Simulation summary

compound & space group & system & theory & remark & result \\
\hline
orthorhombic Ba₄AgAuO₆ & Cmcm & - & DFT (r2SCAN) & - & Cv (T = 50 K) 86 J/(mol K); Cv (T = 100 K) 164 J/(mol K); Cv (T = 200 K) 235 J/(mol K); Cv (T = 298 K) 264 J/(mol K); Cv (T = 600 K) 289 J/(mol K); Cv (T = 1000 K) 295 J/(mol K) \\
ZnV2O6 & P-1 & - & DFT (r2SCAN) & - & Cv (T = 50 K) 21.6 J/(mol K); Cv (T = 100 K) 66.6 J/(mol K); Cv (T = 200 K) 129.6 J/(mol K); Cv (T = 298 K) 163.8 J/(mol K); Cv (T = 600 K) 203.4 J/(mol K); Cv (T = 1000 K) 216.0 J/(mol K) \\
orthorhombic NiPTe & Pbcn & - & r2SCAN+rVV10 & - & E_hull 137 meV per atom; atomization energy per atom 3.87 eV per atom; N(EF) 0.27 per eV per atom; band value of the electronic specific heat coefficient 1.92 mJ/(mol K²); calculated density 6.40 g/cm^3; formation energy E_f calculated with spin–orbit coupling (SOC) -0.207 eV per atom \\
tetragonal BVO₄ & I4₁/amd & - & DFT (r2SCAN) & - & entropy S at T = 298.15 K 60.18 J/(mol K) \\
orthorhombic Zr₂MoGe₆ & C222 & - & DFT (r2SCAN) & - & E_hull 102 meV per atom; atomization energy per atom 4.84 eV per atom; N(EF) 0.24 per eV per atom; band value of the electronic specific heat coefficient 5.04 mJ/(mol K²); calculated density 7.75 g/cm^3 \\
tetragonal Co₄Pt₃ & I4/mmm & (001) face, 12.5-Å-thick slab & PBEsol+DMFT & - & linear specific heat coefficient γ 171.71 mJ/(mol K²) \\
hexagonal YCr₆P₄ & P-6m2 & - & DFT (r2SCAN) & - & E_hull 35 meV per atom; atomization energy per atom 4.14 eV per atom; N(EF) 0.32 per eV per atom; band value of the electronic specific heat coefficient 8.4 mJ/(mol K²); calculated density 5.51 g/cm^3 \\
La8PdGe2 & C2/m & - & DFT (r2SCAN) & - & E_hull 78 meV per atom; atomization energy per atom 4.44 eV per atom; N(EF) 0.95 per eV per atom; band value of the electronic specific heat coefficient 24.6 mJ/(mol K²); calculated density 6.66 g/cm^3 \\
tetragonal VWGe₂Si₂ & P4mm & - & PBEsol+DMFT & - & linear specific heat coefficient γ 4.992 mJ/(mol K²) \\
orthorhombic Ba₃PdI₂ & Immm & - & r2SCAN+rVV10 & - & E_hull 0.0 meV per atom; atomization energy per atom 3.61 eV per atom; N(EF) 0.45 per eV per atom; band value of the electronic specific heat coefficient 6.30 mJ/(mol K²); calculated density 5.23 g/cm^3; formation energy E_f calculated with spin–orbit coupling (SOC) -1.259 eV per atom \\
orthorhombic YTi₄N₆ & Cmcm & - & PBEsol+DMFT at 600 K with a fixed double counting & - & share of the density of states projected onto magnetic ions at the poorer gap edge in dynamical mean-field theory (0 if there is no gap or a wide band sets it) 0.00 %; electronic heat capacity coefficient by DMFT 4.77 mJ/(mol K²) \\
amorphous Co60Al19B14Si7 & - & - & DFT (r2SCAN) & a learned potential made the glass & vibrational entropy (300 K) 2.91 k_B per atom; zero-point vibrational energy 50.2 meV per atom \\